| crystal | space group | theory | result |
|---|---|---|---|
| YGa | Cmcm | HSE06 | volume of the unit cell 192.8 Å³; number of atoms in the cell 8 |
| Li2PdF3Cl | Amm2 | PBEsol | volume of the unit cell (Z = 2) 193.3 Å³ |
| MnFeSi<sub>2</sub> | P2<sub>1</sub> | PBEsol | volume of the unit cell (8 atoms) 87.17 Å³ |
| La<sub>2</sub>CoN<sub>2</sub> | I4/mmm | r2SCAN | volume of the unit cell (Z = 2) 172.3 Å³; volume per atom 17.23 Å³ |
| ordered Hg<sub>0.2</sub>Cd<sub>0.8</sub>S<sub>0.2</sub>Se<sub>0.8</sub> | R3m | SOGGA | volume of the unit cell (hexagonal axes, 30 atoms) 821.2 Å³ |
| TlYTe<sub>2</sub> | I4/mcm | PET-OMAD-S (machine-learned potential) | volume of the unit cell 521.9 Å³; number of formula units Z 4 |
| RbTlI6 | Pmn21 | r2SCAN+rVV10 | volume of the unit cell 657.1 Å³; number of formula units Z 2; volume per atom 41.07 Å³ |
| CSi<sub>2</sub> | I-4m2 | PET-OMAD-S (machine-learned potential) | volume of the unit cell (12 atoms) 155.0 Å³; volume per atom 12.92 Å³ |